Computed values

r²SCAN run on MgPd2PtO6 (space group Cmmm) finished: bulk modulus = 196 GPa